First-principles data

Measurements on Cu2GeS3 (Cc) find a standard entropy of 189 J/(mol K) (298 K, EMF). Measurements on Cu2GeS3 (cubic, F-43m) find a linear thermal expansion coefficient of 7.2 10⁻⁶/K (300 K, high-temperature allotrope). Measurements on Cu2GeS3 (high-temperature, F-43m) find a heat capacity of 151 J/(mol K) (300 K). According to DFT-PBEsol, copper germanium sulfide (Cu2GeS3) [Imm2] has a softest optical mode frequency at q = 0 (negative if unstable) of 66.79 cm^-1, an average linear thermal expansion coefficient at 300 K of 8.770 ×10⁻⁶ K⁻¹, an overall Grueneisen parameter (T = 300 K) of 1.071, a molar heat capacity at constant pressure and 300 K of 136.98 J/(mol K) and a standard entropy at 298.15 K of 183.96 J/(mol K).
At the DFT-r2SCAN level, Cu5Zn5Ga2 [R-3m] shows an energy above the ground-state hull of 65 meV per atom, an E_coh of 2.77 eV/atom, a N(E_F) of 0.21 per eV per atom, a band-structure Sommerfeld coefficient γ_band of 5.9 mJ/(mol K²) and a density ρ of 7.94 g/cm3.
At the DFT-r2SCAN level, La8AuAl2 [C2/m] shows an energy above the ground-state hull of 34 meV per atom, an E_coh of 4.15 eV/atom, a N(E_F) of 0.83 per eV per atom, a band-structure Sommerfeld coefficient γ_band of 21.6 mJ/(mol K²), a density ρ of 6.49 g/cm3 and a heat of formation with spin-orbit effects included of -0.332 eV/atom.
At the DFT-r2SCAN level, YbIrGe [Pnma] shows an energy above the ground-state hull of 0.0 meV per atom, an E_coh of 5.22 eV/atom, a N(E_F) of 1.57 per eV per atom, a band-structure Sommerfeld coefficient γ_band of 11.13 mJ/(mol K²), a density ρ of 13.21 g/cm3 and a heat of formation with spin-orbit effects included of -0.895 eV/atom.